| crystal | symmetry | method | result |
|---|---|---|---|
| AsInO₄ | No. 65 | HISS | conventional cell volume (12 atoms) 128.0 Å³; volume per atom 10.67 Å³ |
| Li₇O₆Ta | No. 146 | MACE-MPA-0 (machine-learned potential) | unit cell volume (hexagonal axes) 402.3 Å³; number of formula units Z 3 |
| NO₂Ti₆ | No. 162 | DFT (r2SCAN) | unit cell volume 108.9 Å³; number of atoms in the cell 9; volume per atom 12.10 Å³ |
| Ga₂SeTi₆ | No. 225 | DFT-PBEsol | volume of the conventional unit cell (36 atoms) 622.4 Å³; volume per atom 17.29 Å³ |
| MnSb₂Zr₅ | No. 140 | SevenNet-0 (machine-learned potential) | unit-cell volume (32 atoms) 683.1 Å³ |
| SeTeZn₂ | No. 156 | Stillinger-Weber (force field) | volume of the unit cell 102.6 Å³; number of formula units Z 1 |
| GaNaSSe | No. 24 | DFT-PBEsol | volume of the conventional unit cell (16 atoms) 386.7 Å³ |
| Sc3GeN | Cmcm | DFT (r2SCAN) | unit cell volume 334.4 Å³; number of formula units Z 4; volume per atom 16.72 Å³ |
| CsLiS | No. 194 | PET-OMAD-S (machine-learned potential) | cell volume (6 atoms) 158.0 Å³; volume per atom 26.33 Å³ |
| IrO₄Sc | No. 14 | r2SCAN+rVV10 | volume of the conventional unit cell 265.7 Å³; number of atoms in the cell 24 |
| C₄Co₄Dy | No. 86 | DFT-PBE | unit-cell volume (Z = 2) 176.8 Å³ |
| Li₃Na₅Nb₈O₂₄ | No. 6 | DFT (r2SCAN) | unit cell volume 460.8 Å³; number of formula units Z 1 |